Calculated properties

1. RbIF in I4/mmm, no. 139: DFT (PBEsol) compression modulus 20 GPa
2. MgZn$_2$S$_3$ in Imm2, no. 44, temperature: 300: r2SCAN+rVV10 phonon thermal conductivity κ$_{ph}$ in the direction where it is highest, from the Boltzmann equation with r2SCAN at 300 K 19.94 W/(m·K), lattice contribution to the thermal conductivity at 300 K (directional average, single isotope per element, r2SCAN + BTE) 18.46 W/(m·K), four-phonon scattering rate of heat-carrying phonons normalized to their total rate at 300 K (Boltzmann equation, r2SCAN functional) 9.8 %, phonon MFP at 50% of cumulative κ$_L$ at 300 K from the Boltzmann transport equation with r2SCAN 243.1 nm, r2SCAN phonon thermal conductivity in the a direction at 300 K from Boltzmann transport theory 19.94 W/(m·K), lattice thermal conductivity along the b axis at 300 K (BTE, r2SCAN) 16.33 W/(m·K)